Simulation summary

| Formula | Symmetry | Theory | Result |
|---|---|---|---|
| LaCu9Sn4 | I4/mcm, #140 | r2SCAN meta-GGA | density of states at the Fermi level with spin-orbit coupling 0.23 per eV per atom |
| ScCuAuZn | F-43m, #216 | r2SCAN meta-GGA | density of states at the Fermi level with spin-orbit coupling 0.48 per eV per atom |
| Y2NiAu3Al4 | P-4m2, #115 | r2SCAN meta-GGA | density of states at the Fermi level with spin-orbit coupling 0.47 per eV per atom |
| MnGe2Te4 | R-3m, #166 | r2SCAN+rVV10 | density of states at the Fermi level with spin-orbit coupling 0.30 per eV per atom |
| Mn2NiPt8 | C2/m, #12 | r2SCAN meta-GGA | density of states at the Fermi level with spin-orbit coupling 0.84 per eV per atom; SOC-corrected cohesive energy 5.06 eV/atom |
| Ca2Pd3Sn | R-3m, #166 | r2SCAN meta-GGA | density of states at the Fermi level with spin-orbit coupling 0.26 per eV per atom |
| SrPtN | P42/mmc, #131 | r2SCAN meta-GGA | density of states at the Fermi level with spin-orbit coupling 0.29 per eV per atom |
| PaC | Fm-3m, #225 | r2SCAN meta-GGA | density of states at the Fermi level with spin-orbit coupling 0.81 per eV per atom |
| CoSc6Te5 | C2/m | r2SCAN+rVV10 | density of states at the Fermi level with spin-orbit coupling 0.20 per eV per atom |
| Sc4GeC2Bi | P-6m2, #187 | r2SCAN meta-GGA | density of states at the Fermi level with spin-orbit coupling 0.34 per eV per atom |
| La2HfPd9 | P4/mmm, #123 | r2SCAN meta-GGA | density of states at the Fermi level with spin-orbit coupling 0.22 per eV per atom |
| Pt5Cu5B2 | F-43m, #216 | r2SCAN meta-GGA | density of states at the Fermi level with spin-orbit coupling 0.33 per eV per atom; SOC-corrected cohesive energy 4.99 eV/atom |